| Formula | Space group | Case | Theory | Coefficient of the T-linear term in the electronic heat capacity [mJ/(mol K²)] | lab value |
|---|---|---|---|---|---|
| NbC | F4̄3m | - | PBEsol+DMFT | 2.304 | NbC (Fm-3m): Sommerfeld coefficient = 2.84 mJ/(mol K²) (nearly stoichiometric, composition closest to 1:1) |
| TiAlB₄ | P6/mmm | 2 + 2 superlattice | PBEsol+DMFT | 2.946 | - |
| TaMoIr₂ | Cmmm | - | PBEsol+DMFT | 7.060 | - |
| Nb₂V₂C₃N | R3̄m | - | PBEsol+DMFT | 7.944 | - |
| Pd₄Ni | - | (001) film, about 9 Å thick ({100} on the underlying cubic axes), with Au for the outermost Pd | PBEsol+DMFT | 22.995 | - |
| NiPt | R3̄m | - | PBEsol+DMFT | 24.12 | Pt0.5Ni0.5 (alloy, disordered fcc, Fm-3m): Sommerfeld coefficient = 12.81 mJ/(mol K²) (polycrystal, disordered, low-temperature specific heat) |
| CrIr₄Rh₂Pd | P4̄m2 | - | PBEsol+DMFT | 23.040 | - |
| Zr3PdSi3 | C2/m | - | PBEsol+DMFT | 7.546 | - |
| CsCl-type RhAl | - | -2% biaxial strain in the (110) plane | PBEsol+DMFT | 1.188 | - |
| (101̄0)-oriented Hf₂CrB₆ surface | P6/mmm | 9.2 Å film | PBEsol+DMFT | 30.843 | - |
| PdCo₃Ni₄Ge₄ | P3m1 | - | PBEsol+DMFT | 26.40 | - |
| Cr₂N | I4₁/amd | - | PBEsol+DMFT | 13.875 | - |
| WCr₂PtC | P4/mmm | +1% biaxial strain in the (001) plane, other dimensions held | PBEsol+DMFT | 24.085 | - |
| NiTeO | P4/nmm | - | PBEsol+DMFT | 45.60 | - |
| Nb₃Fe | P4/mmm | - | PBEsol+DMFT | 12.324 | - |
| Mo₂Si | P6̄2m | - | PBEsol+DMFT | 4.512 | - |
| Sr₂HfNiO₆ | P4/mmm | P4/mmm order with 33% unlike pairs | PBEsol+DMFT | 4.02 | - |
| NbVN2 | Pmm2 | 1 + 1 superlattice | PBEsol+DMFT | 1.076 | - |
| Zr₄Fe₇Ge₆ | Im3̄m | +3% biaxial strain in the (001) plane | PBEsol+DMFT | 191.2 | - |
| MgNi | R3̄m | - | PBEsol+DMFT | 5.310 | - |
| Cu3Au-type TiPt₃ | - | at 8 GPa | PBEsol+DMFT | 2.984 | - |
| IrRh₂In₄ | R3̄m | - | PBEsol+DMFT | 8.428 | - |
| Ta₂MoSe₄Te₂ | P3m1 | - | PBEsol+DMFT | 15.876 | - |
| (101̄0)-oriented CoNi₂Cu₂ surface | P3̄m1 | 8.6 Å film | PBEsol+DMFT | 76.80 | - |
| ScTiFe₄ | F4̄3m | - | PBEsol+DMFT | 45.882 | - |
| ScFe2Ga4 | I4/mmm | at 6 GPa | PBEsol+DMFT | 90.58 | - |
| V₂MoSe₂Te₄ | P3m1 | on the lattice of Nb2MoSe2Te4 | PBEsol+DMFT | 41.688 | - |
| YNb₂Ge₂ | Fmmm | - | PBEsol+DMFT | 3.960 | - |
| CoPtGeSi | Pmc2₁ | +5.4% shear strain between [001] and [100] | PBEsol+DMFT | 2.728 | - |
| (100)-oriented Fe₂ZnAl surface | I4̄m2 | 3.6 Å film | PBEsol+DMFT | 84.76 | - |
| Ti₃Sn | Pmmn | - | PBEsol+DMFT | 15.212 | - |
| (001)-oriented Co₄InS₈ surface | F4̄3m | 9.6 Å film | PBEsol+DMFT | 19.62 | - |